Simulation summary

Task: estimate the r²SCAN shifted to the HSE06 gap result for CsRb2HgF6 [P21/c].
Answer: refractive index (589 nm, 54° from c) 1.66, b-axis refractive index at 589 nm 1.71 and index of refraction at 20° to the a-axis for a wavelength of 589 nm 1.77

Task: estimate the r²SCAN+rVV10 shifted to the HSE06 gap result for HfS2Cl2 [C2/m].
Answer: refractive index (589 nm, 47° from c) 2.23, b-axis refractive index at 589 nm 2.32 and index of refraction at 26° to the a-axis for a wavelength of 589 nm 2.38

Task: estimate the r²SCAN shifted to the HSE06 gap result for SnSrN2 [I-42d, no. 122].
Answer: refractive index perpendicular to the c axis at 589 nm 2.53 and RI at 589 nm (along c) 2.55

Task: estimate the r²SCAN+U shifted to the HSE06 gap result for Mn6OF11 [C2, no. 5].
Answer: index of refraction at 7° to the a-axis for a wavelength of 589 nm 0.99, index of refraction at 589 nm almost perpendicular to the ab-plane 1.57 and b-axis refractive index at 589 nm 3.09

Task: estimate the r²SCAN+U+rVV10 shifted to the HSE06 gap result for MnSr2Cl6 [P2_1/c, no. 14].
Answer: index of refraction at 14° to the a-axis for a wavelength of 589 nm 1.78, refractive index (589 nm, 48° from c) 1.79 and b-axis refractive index at 589 nm 1.80

Task: estimate the r²SCAN shifted to the HSE06 gap result for Sr6FeC2N7 [P2_12_12, no. 18].
Answer: refractive index along the a axis at 589 nm 2.69, b-axis refractive index at 589 nm 2.42 and RI at 589 nm (along c) 2.36

Task: estimate the r²SCAN shifted to the HSE06 gap result for BiPmO4 [C2/c, no. 15].
Answer: index of refraction at 589 nm approximately perpendicular to the bc-plane 2.33, b-axis refractive index at 589 nm 2.33 and refractive index (589 nm, 3° from c) 2.42

Task: estimate the r²SCAN shifted to the HSE06 gap result for ZrLi2K2O4 [C2/m, no. 12].
Answer: RI at 589 nm (along c) 1.77, b-axis refractive index at 589 nm 1.83 and refractive index n at 589 nm for polarisation normal to (100) 1.84

Q: What does r²SCAN+rVV10 shifted to the HSE06 gap give for CsGeSbBr6 [P312, no. 149]?
A: The refractive index perpendicular to the c axis at 589 nm is 2.20 and the RI at 589 nm (along c) is 2.16.

Task: estimate the r²SCAN+rVV10 shifted to the HSE06 gap result for BiTl3I4Br2 [C2, no. 5].
Answer: refractive index (589 nm, 25° from c) 2.50, index of refraction at 44° to the a-axis for a wavelength of 589 nm 2.54 and b-axis refractive index at 589 nm 2.61

Q: What does r²SCAN shifted to the HSE06 gap give for NaZn3H2As3O12 [C2/c, no. 15]?
A: The index of refraction at 38° to the a-axis for a wavelength of 589 nm is 1.77, the refractive index (589 nm, 15° from c) is 1.77 and the b-axis refractive index at 589 nm is 1.80.
Experimentally, NaZn3H2As3O12 (C2/c) has a refractive index of 1.778 (o'danielite, at 589 nm, greatest principal value, natural sample with 2.9% MgO).

Q: What does r²SCAN+rVV10 shifted to the HSE06 gap give for HfSrBr6 [C2/m, no. 12]?
A: The b-axis refractive index at 589 nm is 1.96, the refractive index (589 nm, 36° from c) is 1.97 and the index of refraction at 19° to the a-axis for a wavelength of 589 nm is 1.99.

Task: estimate the r²SCAN+rVV10 shifted to the HSE06 gap result for NpCsTe2Cl [P2_1/m, no. 11].
Answer: index of refraction at 589 nm approximately perpendicular to the bc-plane 2.19, refractive index (589 nm, 29° from c) 2.70 and refractive index n at 28° from [010] (λ = 589 nm) 2.88

Task: estimate the r²SCAN shifted to the HSE06 gap result for TaCs2F7 [C2/c, no. 15].
Answer: refractive index (589 nm, 18° from c) 1.51, b-axis refractive index at 589 nm 1.53 and index of refraction at 60° to the a-axis for a wavelength of 589 nm 1.54

Q: What does r²SCAN+U shifted to the HSE06 gap give for CoCm2(SO4)2(TeO3)2 [P-1]?
A: The refractive index (589 nm, 33° from c) is 1.82, the refractive index (589 nm, 59° from c) is 1.89 and the index of refraction at 25° to the a-axis for a wavelength of 589 nm is 1.91.

Task: estimate the r²SCAN+rVV10 shifted to the HSE06 gap result for Bi4Mg5Ca [P-3m1, no. 164].
Answer: refractive index perpendicular to the c axis at 589 nm 4.44 and RI at 589 nm (along c) 4.57